Simulation summary

wurtzite CdSe was studied in PET-OMat-S (machine-learned potential), where its volume of the conventional unit cell (Z = 2) equals 119.6 Å³ and its volume per atom equals 29.90 Å³.
Within r²SCAN+U+rVV10, TiGeO3 (R-3, no. 148) is found to have a volume of the conventional unit cell (hexagonal axes) of 414.9 Å³ and a number of atoms in the cell of 30.
Within DFT (LDA), BaSrAl4O8 (P1, no. 1) is found to have a volume of the conventional unit cell of 194.0 Å³, a number of formula units Z of 1 and a volume per atom of 13.85 Å³.
Sn3Si (I-42d, no. 122) was studied in DFT-PBEsol, where its volume of the conventional unit cell equals 384.6 Å³ and its number of formula units Z equals 4.
Hf2PtSe3Te3 (Cm, no. 8) was studied in rVV10, where its volume of the conventional unit cell equals 495.1 Å³, its number of atoms in the cell equals 18 and its volume per atom equals 27.51 Å³.
Within MACE-MPA-0 (machine-learned potential), HfCo2P2 (I4/mmm, no. 139) is found to have a volume of the conventional unit cell of 125.2 Å³ and a number of atoms in the cell of 10.
Ru6Si (Cmcm) was studied in DFT-r2SCAN, where its volume of the conventional unit cell equals 381.1 Å³ and its number of formula units Z equals 4.
Within DFT-r2SCAN, La2CoBi4 (P-4m2, no. 115) is found to have a volume of the conventional unit cell (Z = 1) of 211.6 Å³ and a volume per atom of 30.23 Å³.
Cd2Zn2SSe3 (P3m1) was studied in MACE-MPA-0 (machine-learned potential), where its volume of the conventional unit cell (8 atoms) equals 207.3 Å³ and its volume per atom equals 25.91 Å³.
Within DFT-r2SCAN, ZnWO4 (Pnc2, no. 30) is found to have a volume of the conventional unit cell of 133.2 Å³ and a number of formula units Z of 2.
NaCP (Cc, no. 9) was studied in DFT-HSE06, where its volume of the conventional unit cell equals 287.4 Å³ and its number of formula units Z equals 4.
Within DFT (LDA), InAs (P4_2/mnm, no. 136) is found to have a volume of the conventional unit cell of 235.0 Å³, a number of atoms in the cell of 8 and a volume per atom of 29.38 Å³.
rock salt InP was studied in SevenNet-l3i5 (machine-learned potential), where its volume of the conventional unit cell (Z = 4) equals 170.1 Å³ and its volume per atom equals 21.26 Å³.
Rb2SeBr3Cl3 (R-3m) was studied in PBE+D3(BJ), where its volume of the conventional unit cell (hexagonal axes) equals 1646 Å³ and its number of formula units Z equals 6.
Sc4C5 (P2/m, no. 10) was studied in r²SCAN+rVV10, where its volume of the conventional unit cell (Z = 2) equals 229.0 Å³ and its volume per atom equals 12.72 Å³.
Within DFT-r2SCAN, Sr2C7P (P-1, no. 2) is found to have a volume of the conventional unit cell (Z = 2) of 310.2 Å³.